First-principles data

crystal, symmetry, case, theory, remark, substitutional energy [eV]
ZrMoN₂, "P6̄m2, No. 187", "S-for-N substitution (SN) (next to 3 Mo and 2 Zr), 1 out of 16", LDA, doubtful: it includes the strain energy of another functional's geometry, 1.53
Cd4HgSeTe4, Cm, "Ga substituting for Cd (site 4 of 4), 1 in 12", optB86b-vdW, doubtful: it includes the strain energy of another functional's geometry, 0.62
gallium selenide, -, "Te-for-Se substitution (TeSe) (site 1 of 3) in a sheet, 1 out of 18", PBEsol, -, 0.52
SrZn₃Ga, "I4mm, No. 107", "Ge-for-Ga substitution (GeGa), 1 out of 5", HSE06, -, -0.31
2H-MoS2, P63/mmc, "Pd substituting for Mo, 1 in 18", vdW-DF2, doubtful: it includes the strain energy of another functional's geometry, 4.36
ScAlN₂, "P3m1, No. 156", "Ge-for-Al substitution (GeAl) (site 1 of 2), 1 out of 8", PBEsol, -, 3.65
red lead, "Pbam, No. 55", "Pd-for-Pb substitution (PdPb) (site 1 of 2), 1 out of 12", HSE06, -, 1.64
moncheite (platinum ditelluride), -, "In-for-Pt substitution (InPt), 1 out of 9", PBEsol, doubtful: it relaxed to a cell whose proportions differ from the given one's by over 8%, 1.11
Mg₂ZnBN₃, "P6₃/mmc, No. 194", "Al-for-Zn substitution (AlZn), 1 out of 6", HSE06, doubtful: it includes the strain energy of another functional's geometry, -0.42
Ni₂AuInSb, "P3m1, No. 156", "Bi-for-Sb substitution (BiSb), 1 out of 6", BEEF-vdW, -, 0.71
Pd2AuSn, P4/mmm, "Ga substituting for Sn, 1 in 8", PBEsol, -, -0.24
Ti₃Pd₅, "P4/mmm, No. 123", "Pb-for-Ti substitution (PbTi) (next to 10 Pd and 4 Ti), 1 out of 12", r²SCAN+rVV10+SOC, doubtful: it includes the strain energy of another functional's geometry, 1.61